| Formula | Space group | System | Method | Anion-site hydrogen adsorption energy ΔE_ads [eV] |
|---|---|---|---|---|
| Ba4CuNiTi2O12 | C2/m, no. 12 | (10-1) surface plane | r²SCAN | -2.81 |